* ordered GaAs₀.₈₇₅P₀.₁₂₅ (#216), point defect Mg_Ga, on the 16e position, fractional coordinates 0.62, 0.62, 0.62: HSE (0/-1) charge transition level above the VBM 0.03 eV, (0/-1) charge transition level below the CBM 1.46 eV